crystal, symmetry, theory, result
Mg2(PO4)Cl, "Pna2_1, No. 33", r2SCAN, electron density of states mass 0.43 m_e; effective density of conduction states at 300 K 7.1e+18 per cm³; distance to the next conduction band 1.27 eV; hole mass 23 m_e; hole density of states mass 23 m_e; effective density of valence states at 300 K 2.8e+21 per cm³
Li2MnGe3O8, "R-3m, No. 166", r2SCAN+U, electron density of states mass 0.40 m_e; effective density of conduction states at 300 K 6.4e+18 per cm³; distance to the next conduction band of its spin 1.17 eV; hole mass 25 m_e; hole density of states mass 23 m_e; effective density of valence states at 300 K 2.7e+21 per cm³
C14H10O6S, "P2_1/m, No. 11", r2SCAN+rVV10, electron density of states mass 2.0 m_e; effective density of conduction states at 300 K 7.3e+19 per cm³; distance to the next conduction band 0.12 eV; hole mass 1.8 m_e; hole density of states mass 2.5 m_e; effective density of valence states at 300 K 1e+20 per cm³
Ba3Sc2TeO9, P63mc, r2SCAN, electron density of states mass 0.97 m_e; effective density of conduction states at 300 K 2.4e+19 per cm³; distance to the next conduction band 0.15 eV; hole mass 2.4 m_e; hole density of states mass 2.1 m_e; effective density of valence states at 300 K 7.9e+19 per cm³
Ba2AcIrO6, C2/m, r2SCAN, electron density of states mass 3.4 m_e; effective density of conduction states at 300 K 1.6e+20 per cm³; distance to the next conduction band of its spin 0.03 eV; hole mass 3.1 m_e; hole density of states mass 3.6 m_e; effective density of valence states at 300 K 1.7e+20 per cm³
AuIrS4, "P2/m, No. 10", r2SCAN, electron density of states mass 2.0 m_e; effective density of conduction states at 300 K 7.3e+19 per cm³; distance to the next conduction band 1.00 eV; hole mass 0.78 m_e; hole density of states mass 0.89 m_e; effective density of valence states at 300 K 2.1e+19 per cm³
rhenium nitride tetrachloride, "I4, No. 79", r2SCAN+rVV10, electron density of states mass 2.2 m_e; effective density of conduction states at 300 K 8.1e+19 per cm³; distance to the next conduction band 1.78 eV; hole mass 2.0 m_e; hole density of states mass 5.2 m_e; effective density of valence states at 300 K 3e+20 per cm³
SrHg2O2Cl2, P21/c, r2SCAN, electron density of states mass 0.46 m_e; effective density of conduction states at 300 K 7.8e+18 per cm³; distance to the next conduction band 1.46 eV; hole mass 5.0 m_e; hole density of states mass 7.3 m_e; effective density of valence states at 300 K 5e+20 per cm³
KTlIrF6, "P-31c, No. 163", r2SCAN, electron density of states mass 20 m_e; effective density of conduction states at 300 K 2.2e+21 per cm³; distance to the next conduction band of its spin 2.41 eV; hole mass 12 m_e; hole density of states mass 11 m_e; effective density of valence states at 300 K 9e+20 per cm³
LiSrInF6, "P312, No. 149", r2SCAN, electron density of states mass 0.64 m_e; effective density of conduction states at 300 K 1.3e+19 per cm³; distance to the next conduction band 3.94 eV; hole mass 13 m_e; hole density of states mass 29 m_e; effective density of valence states at 300 K 3.8e+21 per cm³
Cs2SnIBr5, "I4mm, No. 107", r2SCAN+rVV10, electron density of states mass 0.34 m_e; effective density of conduction states at 300 K 5e+18 per cm³; distance to the next conduction band 3.95 eV; hole mass 1.4 m_e; hole density of states mass 2.9 m_e; effective density of valence states at 300 K 1.2e+20 per cm³
CsUO2(SeO3)Cl, "P2_1/c, No. 14", r2SCAN, electron density of states mass 30 m_e; effective density of conduction states at 300 K 4.1e+21 per cm³; distance to the next conduction band 0.00 eV; hole mass 5.7 m_e; hole density of states mass 5.6 m_e; effective density of valence states at 300 K 3.3e+20 per cm³